Hf<sub>3</sub>Mn<sub>2</sub>Co [Pmmm] by r²SCAN → average volume per atom 16.2 A^3/atom
GaAl<sub>3</sub>P<sub>3</sub>Sb [Amm2] by SOGGA → lowest q = 0 optical phonon frequency ν<sub>opt</sub> (minus sign if imaginary) 41.66 cm^-1
monoclinic Cu₂CeTl₂Se₄ [C2/m] by a photodiode's simulation (drift-diffusion, with HSE06's gap and carriers and r²SCAN's spectrum) → QE at 850 nm 0.00 %
K<sub>2</sub>SrSiO<sub>4</sub> [I-42m] by PBEsol (remark: without LO-TO splitting) → highest optical phonon frequency at Γ 858 cm^-1
LiHoGe [P-62m] by r²SCAN + SOC (remark: The undoped crystal's own electrons and holes change the coefficient by 10 μV/K or more up to 10²⁰ per cm³ at 300 K, up to 10²⁰ at 600 K and up to 10²¹ at 900 K, and the second set's often at heavier doping and lower temperature too. Those values, of which some even have their sign reversed, hang on the overlap, and on giving electrons and holes the same relaxation time. r2SCAN can close a real gap. In the DFT code and without spin-orbit coupling, HSE06 gives these bands no gap) → undoped electrical conductivity over relaxation time at room temperature 13 ×10¹⁸ per Ω m s, undoped electrical conductivity over relaxation time at 600 K 18 ×10¹⁸ per Ω m s, undoped electrical conductivity over relaxation time at 900 K 24 ×10¹⁸ per Ω m s
LiAl(CN2)2 [P42/nnm] by B3LYP → computed direct band gap 5.98 eV, crystallographic density D<sub>x</sub> 1.82 g/cc
LaCu<sub>2</sub>GaGe [P4/nmm] by r²SCAN → average volume per atom 18.1 A^3/atom
BaTi<sub>30</sub>Mo<sub>6</sub>N<sub>39</sub> [P-31m] by PBEsol → crystallographic density D<sub>x</sub> 5.88 g/cc, signed distance to the hull of all other phases (positive above) 28 meV per atom, electronic density of states at the Fermi level N(E<sub>F</sub>) 0.37 per eV per atom